Computed values

[HSE06 + SOC] zinc-blende HgTe: σ/τ at zero doping and T = 300 K = 0.55 ×10¹⁸ per Ω m s, σ/τ at zero doping and T = 600 K = 1.4 ×10¹⁸ per Ω m s, σ/τ at zero doping and T = 900 K = 2.5 ×10¹⁸ per Ω m s
[r²SCAN + SOC] BaTaS3 in P63/mmc (remark: The undoped crystal's own electrons and holes change the coefficient by 10 μV/K or more up to 10²¹ per cm³ at 300 K, up to 10²¹ at 600 K and up to 10²¹ at 900 K, and the second set's often at heavier doping and lower temperature too. Those values, of which some even have their sign reversed, hang on the overlap, and on giving electrons and holes the same relaxation time. r2SCAN can close a real gap): ratio of a-axis electrical conductivity to relaxation time at 300 K without doping = 33 ×10¹⁸ per Ω m s, ratio of a-axis electrical conductivity to relaxation time at 600 K without doping = 33 ×10¹⁸ per Ω m s, ratio of a-axis electrical conductivity to relaxation time at 900 K without doping = 32 ×10¹⁸ per Ω m s, undoped conductivity σ along lattice vector c divided by scattering time τ at 300 K = 270 ×10¹⁸ per Ω m s, undoped conductivity σ along lattice vector c divided by scattering time τ at 600 K = 270 ×10¹⁸ per Ω m s, undoped conductivity σ along lattice vector c divided by scattering time τ at 900 K = 260 ×10¹⁸ per Ω m s
[r²SCAN + SOC] PdV2O6 in C2/c (remark: The undoped crystal's own electrons and holes change the coefficient by 10 μV/K or more up to 10¹⁸ per cm³ at 600 K and up to 10¹⁹ at 900 K, and the second set's often at heavier doping and lower temperature too. Those values hang on the gap, and on giving electrons and holes the same relaxation time. r2SCAN usually makes a gap too narrow. HSE06 gives these bands a gap of 1.99 eV): undoped electrical conductivity over relaxation time along the best-conducting direction at 600 K = 0.0058 ×10¹⁸ per Ω m s, undoped electrical conductivity over relaxation time along the best-conducting direction at 900 K = 0.13 ×10¹⁸ per Ω m s, relaxation-time-normalized conductivity at 600 K (undoped, second-highest principal value) = 0.0020 ×10¹⁸ per Ω m s, relaxation-time-normalized conductivity at 900 K (undoped, second-highest principal value) = 0.034 ×10¹⁸ per Ω m s, undoped electrical conductivity over relaxation time along the third principal axis at 600 K = 0.0015 ×10¹⁸ per Ω m s, undoped electrical conductivity over relaxation time along the third principal axis at 900 K = 0.026 ×10¹⁸ per Ω m s
[r²SCAN + SOC] SrTe2 in I4/mcm (remark: The undoped crystal's own electrons and holes change the coefficient by 10 μV/K or more up to 10¹⁸ per cm³ at 600 K and up to 10¹⁹ at 900 K, and the second set's often at heavier doping and lower temperature too. Those values, of which some even have their sign reversed, hang on the gap, and on giving electrons and holes the same relaxation time. r2SCAN usually makes a gap too narrow. HSE06 gives these bands a gap of 0.84 eV): ratio of a-axis electrical conductivity to relaxation time at 300 K without doping = 0.00035 ×10¹⁸ per Ω m s, ratio of a-axis electrical conductivity to relaxation time at 600 K without doping = 0.12 ×10¹⁸ per Ω m s, ratio of a-axis electrical conductivity to relaxation time at 900 K without doping = 1.1 ×10¹⁸ per Ω m s, undoped conductivity σ along lattice vector c divided by scattering time τ at 300 K = 5.5e-05 ×10¹⁸ per Ω m s, undoped conductivity σ along lattice vector c divided by scattering time τ at 600 K = 0.018 ×10¹⁸ per Ω m s, undoped conductivity σ along lattice vector c divided by scattering time τ at 900 K = 0.15 ×10¹⁸ per Ω m s
[r²SCAN + SOC] ScInTe3 in Cmc21 (remark: The undoped crystal's own electrons and holes change the coefficient by 10 μV/K or more up to 10¹⁸ per cm³ at 600 K and up to 10¹⁹ at 900 K, and the second set's often at heavier doping and lower temperature too. Those values hang on the gap, and on giving electrons and holes the same relaxation time. r2SCAN usually makes a gap too narrow. HSE06 gives these bands a gap of 0.86 eV): σ/τ at zero doping and T = 300 K = 0.00016 ×10¹⁸ per Ω m s, σ/τ at zero doping and T = 600 K = 0.049 ×10¹⁸ per Ω m s, σ/τ at zero doping and T = 900 K = 0.42 ×10¹⁸ per Ω m s
[HSE06 + SOC] Hf2TeS6 in C2/m: σ/τ at zero doping and T = 900 K = 0.00024 ×10¹⁸ per Ω m s
[HSE06 + SOC] Sr2MgBiP in Cmc21: σ/τ at zero doping and T = 600 K = 0.00028 ×10¹⁸ per Ω m s, σ/τ at zero doping and T = 900 K = 0.011 ×10¹⁸ per Ω m s
[HSE06 + SOC] Ba2GeP2 in P21/c: undoped electrical conductivity over relaxation time along the best-conducting direction at 600 K = 0.0013 ×10¹⁸ per Ω m s, undoped electrical conductivity over relaxation time along the best-conducting direction at 900 K = 0.050 ×10¹⁸ per Ω m s, relaxation-time-normalized conductivity at 600 K (undoped, second-highest principal value) = 0.00070 ×10¹⁸ per Ω m s, relaxation-time-normalized conductivity at 900 K (undoped, second-highest principal value) = 0.028 ×10¹⁸ per Ω m s, undoped electrical conductivity over relaxation time along the third principal axis at 600 K = 0.00053 ×10¹⁸ per Ω m s, undoped electrical conductivity over relaxation time along the third principal axis at 900 K = 0.017 ×10¹⁸ per Ω m s
[r²SCAN + SOC] SrAgAs in P63/mmc (remark: The undoped crystal's own electrons and holes change the coefficient by 10 μV/K or more up to 10¹⁸ per cm³ at 300 K, up to 10¹⁹ at 600 K and up to 10¹⁹ at 900 K, and the second set's often at heavier doping and lower temperature too. Those values, of which some even have their sign reversed, hang on the gap, and on giving electrons and holes the same relaxation time. r2SCAN usually makes a gap too narrow. HSE06 gives these bands a gap of 0.32 eV): σ/τ at zero doping and T = 300 K = 0.18 ×10¹⁸ per Ω m s, σ/τ at zero doping and T = 600 K = 0.79 ×10¹⁸ per Ω m s, σ/τ at zero doping and T = 900 K = 1.7 ×10¹⁸ per Ω m s
[HSE06 + SOC] GeSb2Te4 in Pbam: ratio of a-axis electrical conductivity to relaxation time at 300 K without doping = 0.0025 ×10¹⁸ per Ω m s, ratio of a-axis electrical conductivity to relaxation time at 600 K without doping = 0.25 ×10¹⁸ per Ω m s, ratio of a-axis electrical conductivity to relaxation time at 900 K without doping = 1.4 ×10¹⁸ per Ω m s, intrinsic electrical conductivity in the b direction divided by the relaxation time at 300 K = 0.0021 ×10¹⁸ per Ω m s, intrinsic electrical conductivity in the b direction divided by the relaxation time at 600 K = 0.20 ×10¹⁸ per Ω m s, intrinsic electrical conductivity in the b direction divided by the relaxation time at 900 K = 1.2 ×10¹⁸ per Ω m s
[r²SCAN + SOC] MoO2Br2 in Cc (remark: The undoped crystal's own electrons and holes change the coefficient by 10 μV/K or more up to 10¹⁸ per cm³ at 900 K, and the second set's often at heavier doping and lower temperature too. Those values hang on the gap, and on giving electrons and holes the same relaxation time. r2SCAN usually makes a gap too narrow. HSE06 gives these bands a gap of 1.98 eV): undoped electrical conductivity over relaxation time along the best-conducting direction at 900 K = 0.0036 ×10¹⁸ per Ω m s, relaxation-time-normalized conductivity at 900 K (undoped, second-highest principal value) = 0.0013 ×10¹⁸ per Ω m s, undoped electrical conductivity over relaxation time along the third principal axis at 900 K = 0.00085 ×10¹⁸ per Ω m s
[r²SCAN + SOC] PbSn3Te4 in Pm-3m (remark: The undoped crystal's own electrons and holes change the coefficient by 10 μV/K or more up to 10¹⁹ per cm³ at 300 K, up to 10¹⁹ at 600 K and up to 10²⁰ at 900 K, and the second set's often at heavier doping and lower temperature too. Those values hang on the overlap, and on giving electrons and holes the same relaxation time. r2SCAN can close a real gap. HSE06 gives these bands no gap): σ/τ at zero doping and T = 300 K = 3.5 ×10¹⁸ per Ω m s, σ/τ at zero doping and T = 600 K = 5.4 ×10¹⁸ per Ω m s, σ/τ at zero doping and T = 900 K = 9.2 ×10¹⁸ per Ω m s
[r²SCAN + SOC] CuHg2InS4 in Pmn21 (remark: The undoped crystal's own electrons and holes change the coefficient by 10 μV/K or more up to 10¹⁹ per cm³ at 300 K, up to 10²⁰ at 600 K and up to 10²⁰ at 900 K, and the second set's often at heavier doping and lower temperature too. Those values, of which some even have their sign reversed, hang on the gap, and on giving electrons and holes the same relaxation time. r2SCAN usually makes a gap too narrow. HSE06 gives these bands a gap of 0.73 eV): ratio of a-axis electrical conductivity to relaxation time at 300 K without doping = 0.57 ×10¹⁸ per Ω m s, ratio of a-axis electrical conductivity to relaxation time at 600 K without doping = 1.6 ×10¹⁸ per Ω m s, ratio of a-axis electrical conductivity to relaxation time at 900 K without doping = 3.1 ×10¹⁸ per Ω m s, intrinsic electrical conductivity in the b direction divided by the relaxation time at 300 K = 0.60 ×10¹⁸ per Ω m s, intrinsic electrical conductivity in the b direction divided by the relaxation time at 600 K = 1.7 ×10¹⁸ per Ω m s, intrinsic electrical conductivity in the b direction divided by the relaxation time at 900 K = 3.2 ×10¹⁸ per Ω m s
[r²SCAN + SOC] Sr2ZnSbP in Cmc21 (remark: The undoped crystal's own electrons and holes change the coefficient by 10 μV/K or more up to 10¹⁸ per cm³ at 600 K and up to 10¹⁹ at 900 K, and the second set's often at heavier doping and lower temperature too. Those values hang on the gap, and on giving electrons and holes the same relaxation time. r2SCAN usually makes a gap too narrow. HSE06 gives these bands a gap of 0.62 eV): σ/τ at zero doping and T = 300 K = 0.0020 ×10¹⁸ per Ω m s, σ/τ at zero doping and T = 600 K = 0.15 ×10¹⁸ per Ω m s, σ/τ at zero doping and T = 900 K = 0.78 ×10¹⁸ per Ω m s
[r²SCAN + SOC] rutile PtO2 in P42/mnm (remark: The undoped crystal's own electrons and holes change the coefficient by 10 μV/K or more up to 10²¹ per cm³ at 300 K, up to 10²¹ at 600 K and up to 10²¹ at 900 K, and the second set's often at heavier doping and lower temperature too. Those values, of which some even have their sign reversed, hang on the overlap, and on giving electrons and holes the same relaxation time. r2SCAN can close a real gap. HSE06 gives these bands a gap of 0.74 eV): ratio of a-axis electrical conductivity to relaxation time at 300 K without doping = 49 ×10¹⁸ per Ω m s, ratio of a-axis electrical conductivity to relaxation time at 600 K without doping = 54 ×10¹⁸ per Ω m s, ratio of a-axis electrical conductivity to relaxation time at 900 K without doping = 65 ×10¹⁸ per Ω m s, undoped conductivity σ along lattice vector c divided by scattering time τ at 300 K = 42 ×10¹⁸ per Ω m s, undoped conductivity σ along lattice vector c divided by scattering time τ at 600 K = 50 ×10¹⁸ per Ω m s, undoped conductivity σ along lattice vector c divided by scattering time τ at 900 K = 66 ×10¹⁸ per Ω m s